DFT results

crystal & space group & system & theory & relative contribution of four-phonon processes to the scattering of heat-carrying modes at room temperature, from the Boltzmann transport equation with HSE06 [%] & phonon mean free path at 50% cumulative lattice thermal conductivity at room temperature (BTE, HSE06) [nm] \\
\hline
Mg3FeO4 & C2/m & temperature: 300 & HSE06 hybrid DFT & 7.2 & 41.5 \\
spinel Ni2GeO4 & - & temperature: 300 & HSE06 hybrid DFT & 2.8 & 178.7 \\